First-principles data

r2SCAN run on TaFe2 [P63/mmc] finished: color coordinate L* = 82, CIELAB a* = -3, b* value = 2, chroma (C*ab) = 3
r2SCAN run on YCu2Al4 [Pnma] finished: color coordinate L* = 80, CIELAB a* = 0.00, b* value = -4, chroma (C*ab) = 4